DFT (r2SCAN) predicts that LaRhGa4Ge2 (P4/mmm) has an absorptive part of the interband relative permittivity at 3 eV of 18 and an absorptive part of the interband relative permittivity at 5 eV of 8.7.
DFT (r2SCAN) gives Zr (Ibam) an absorptive part of the interband relative permittivity at 3 eV of 18 and an absorptive part of the interband relative permittivity at 5 eV of 6.7.
DFT (r2SCAN) predicts that La2Ni3ZnGa4 (P-4m2) has an absorptive part of the interband relative permittivity at 3 eV of 12 and an absorptive part of the interband relative permittivity at 5 eV of 7.3.
DFT (r2SCAN) gives Cu7Se2S2 (Cmmm) an absorptive part of the interband relative permittivity at 0.5 eV of 8.8, an absorptive part of the interband relative permittivity at 0.75 eV of 4.2, an absorptive part of the interband relative permittivity at 1 eV of 2.2, an absorptive part of the interband relative permittivity at 1.25 eV of 1.7, an absorptive part of the interband relative permittivity at 1.5 eV of 1.9 and an absorptive part of the interband relative permittivity at 2 eV of 3.1.